- Np₂Rh₃Pt₃ [No. 47]: r2SCAN meta-GGA states at the Fermi level 1.02 per eV per atom
- Sr5Sb3F [I4/mcm], (101) surface, ending in half a plane of Sr over Sb, from the bulk band edges: HSE06 hybrid DFT surface electron affinity 1.1 eV
- Tm2Ti2O7 [Fd-3m], Al on Ti's site: r2SCAN with HSE06 band edges (remark: further charges may be stable; 4f levels left out) transition level above valence band (+2/-1) 0.90 eV, transition level below conduction band (+2/-1) 3.52 eV
- Mg₄ZnSe₅ [No. 36], (310) surface plane: r2SCAN+rVV10 surface energy 0.6 J/m2
- CaMg₆ZnO₈ [No. 123]: r2SCAN meta-GGA vibrational free energy (50 K) 66 meV/atom, vibrational free energy (100 K) 66 meV/atom, vibrational free energy (200 K) 59 meV/atom, vibrational free energy (298 K) 46 meV/atom, vibrational free energy (600 K) -32 meV/atom, vibrational free energy (1000 K) -190 meV/atom
- Y4MgGa3 [P4/mmm]: r2SCAN meta-GGA interband ε2 (0.5 eV) 7.9, interband ε2 (0.75 eV) 16, interband ε2 (1 eV) 23, interband ε2 (1.25 eV) 31, interband ε2 (1.5 eV) 38, interband ε2 (2 eV) 28
- AlSiP₃ [No. 62], N replacing P, 4c site at fractional coordinates (0.11, 0.25, 0.09), growth optimized for forming this defect: r2SCAN with HSE06 band edges formation energy with Fermi level at valence band top (charge 0) 1.86 eV
- Tl6TaCl12 [R-3]: r2SCAN+rVV10 volume 30 Å³/atom
- Li₂NiBr₄ [No. 65]: HSE06 hybrid DFT calculated band gap 3.6 eV
- Ca₂Ga₆Al [No. 164]: r2SCAN meta-GGA mean Bader basin volume (Ca) 14.2 Å³, mean Bader basin volume (Ga) 22.3 Å³, mean Bader basin volume (Al) 13.3 Å³
- thortveitite-type Ca2As2O7 [C2/m], electrons: HSE06 + SOC Seebeck coefficient at 300 K (doping 1e+18 per cm³) -407 μV/K, Seebeck coefficient at 300 K (doping 1e+19 per cm³) -216 μV/K, Seebeck coefficient at 300 K (doping 1e+20 per cm³) -70 μV/K
- BaRh2AsP [I4mm]: r2SCAN meta-GGA field gradient Vzz (Ba) -8.32 ×10²¹ V/m², field gradient's asymmetry (Ba) 0.00, quadrupole coupling size (Ba) 47.5 MHz, highest NQR line (Ba) 23.7 MHz, field gradient Vzz (Rh) -0.97 ×10²¹ V/m², field gradient's asymmetry (Rh) 0.15
- Sr₃Si₄P₆ [No. 11]: r2SCAN meta-GGA mean electron effective mass 0.45 m_e
- Sr₂Pt₂Sn [No. 15]: r2SCAN meta-GGA shear modulus 31.6 GPa, Young's modulus 82.6 GPa, Poisson ratio 0.31, density 9.06 g/cm³, hydrostatic bulk modulus 70.5 GPa, universal anisotropy index 0.18
- PrMnSi₂ [No. 63]: r2SCAN meta-GGA states at the Fermi level per eV per atom of its element (Pr 5d) 0.31, states at the Fermi level per eV per atom of its element (Mn 3d) 0.50, states at the Fermi level per eV per atom of its element (Si 3p) 0.12
- Bi14O16(SeO4)5 [C2], electrons: r2SCAN + SOC Seebeck coefficient at 600 K (doping 1e+18 per cm³) -574 μV/K, Seebeck coefficient at 600 K (doping 1e+19 per cm³) -376 μV/K, Seebeck coefficient at 600 K (doping 1e+20 per cm³) -180 μV/K, Seebeck coefficient at 600 K (doping 1e+21 per cm³) -35 μV/K
- Ir₂Zn₃ [No. 166]: DFT-LDA density of states within about 0.2 eV of the Fermi level 0.896 states/eV per atom
- Sr₂RhSbO₆ [No. 14], Rh-on-Sr antisite: r2SCAN with HSE06 band edges zero phonon line (hole capture at charge 0) 1.33 eV, classical barrier to nonradiative capture (hole capture at charge 0) 0.08 eV
- CsGeI₃ [No. 12]: r2SCAN+rVV10 mean Bader basin volume (Cs) 42.1 Å³, mean Bader basin volume (Ge) 18.6 Å³, mean Bader basin volume (I) 48.7 Å³
- AgH₃C₅O₃S [No. 2], conduction electrons: r2SCAN + SOC (remark: The electrons are so heavy that they may hop rather than move in bands, which the calculation assumes) Seebeck coefficient at 300 K (doping 1e+18 per cm³) -680 μV/K, Seebeck coefficient at 300 K (doping 1e+19 per cm³) -481 μV/K, Seebeck coefficient at 300 K (doping 1e+20 per cm³) -285 μV/K, Seebeck coefficient at 300 K (doping 1e+21 per cm³) -94 μV/K
- diopside (CaMgSi₂O₆): r2SCAN+U, scaled to measurement energy of Mn²⁺'s emission from r2SCAN+U 1.81 eV
- AgP₃O₉ [No. 20], temp. 300 K: r2SCAN meta-GGA median speed (heat carriers) 2.4 km/s
- ZrWNb2 [Fm-3m]: r2SCAN meta-GGA (remark: doubtful: two programs disagree under PBEsol) electron-phonon coupling constant λ 1.517
- Ba4FeRuO8 [Cmmm], at 300 K: r2SCAN+U cubic forces at classical thermal displacements percent of harmonic 16, four phonon percent of heat carrying phonons scattering 5, tunnelling percent of conductivity 6